Calculated properties

1. monoclinic BeSiAsP [Cc], Ni atom occupying a Be lattice site (Ni(Be)): r²SCAN with HSE06 band edges transition level above valence band (+1/0) 0.23 eV, transition level below conduction band (+1/0) 1.48 eV, transition level above valence band (0/-1) 1.10 eV, transition level below conduction band (0/-1) 0.61 eV
2. a-Nb2O5, F atom occupying an O site (F(O)), site average: r2SCAN (remark: the same calculation in HSE06 failed its lab check; a learned potential made the glass) transition level above valence band (+1/0) 3.10 eV, transition level above valence band (0/-1) 3.15 eV, transition level above valence band (+1/-1) 3.14 eV